DFT results

Nb2Mn in I4/mcm by PBEsol+DMFT → electronic specific heat coefficient 14.445 mJ/(mol K²)
Sc3CoPt2 in P4/mmm, +1.5% biaxial strain in the (001) plane, other dimensions held by PBEsol+DMFT → electronic specific heat coefficient 17.070 mJ/(mol K²)
VO in R-3m, started as C2/m by PBEsol+DMFT → electronic specific heat coefficient 6.362 mJ/(mol K²)
NbTe2 in P6_3/mmc, two-dimensional (2D) nanosheet, 3 layers by PBEsol+DMFT → electronic specific heat coefficient 5.634 mJ/(mol K²)